Crystal, Space group, Theory, Result
TiNi2Pd3, Cmmm, r²SCAN, site moments (Ti) -0.14 μB; site moments (Ni) 0.51 μB
C₂₁H₁₆O₃, P2₁, r2SCAN+rVV10, energy above hull 189 meV/atom; cohesive energy 5.33 eV/atom; density 1.48 g/cm³
AlCrSe₃, Pnma, r²SCAN, energy above hull 0.0 meV/atom; cohesive energy 3.88 eV/atom; density 4.38 g/cm³
Ti₆C₄P, Cmcm, r²SCAN, mean Bader charge (Ti) 1.58 e; mean Bader charge (C) -1.94 e; mean Bader charge (P) -1.73 e